Simulation summary

* K2MnI2Br2 (C2/m): r2SCAN+U+rVV10 magnetic moment 0.00 μB per formula unit
* AlB2-type CrB2 (P6/mmm): PBEsol total magnetization 0.00 μB per formula unit
* MnZnZrO4 (P4_322): PBE+U total magnetic moment 0.00 μB/formula unit
* Sc3Zr2TiCo6 (Cmmm): PBEsol (remark: doubtful: two programs disagree under PBEsol; another spin order may be lower) magnetic moment 2.80 μB per formula unit
* VCrAlB2 (Cmcm): PBEsol total magnetic moment per formula unit 0.00 μB
* CrNbN2 (R-3m): HSE06 (remark: another spin order may be lower) total magnetization 1.95 μB per formula unit
* TlCuZrSe3 (Cmcm): r2SCAN net magnetic moment per f.u. 0.00 μ_B
* CoNiCuGe2 (Pmma): r2SCAN total spin moment per formula unit 0.00 μB
* KCuFeS2 (Cm): r2SCAN magnetic moment 0.00 μB per formula unit
* MnNi7 (P4/mmm): r2SCAN magnetic moment 8.58 μB/formula unit
* Na2MnZnBi2 (P-4m2): PBE total spin moment per formula unit 0.00 μB
* (S2F3)(As2F11) (P1): r2SCAN+D4 magnetic moment 0.00 μB per formula unit
* Hg3VO2F6 (R-3m): r2SCAN+rVV10 (remark: the magnetic order is undecided) net magnetic moment per f.u. 1.00 μ_B
* WVO4 (Pmn2_1): PBEsol (remark: another spin order may be lower) net moment 1.49 μB/formula unit
* CuZnS2 (I-42d): r2SCAN net magnetic moment 0.00 μB/formula unit
* Pb2MoO5 (C2/m): rev-vdW-DF2 net magnetic moment 0.00 μB/formula unit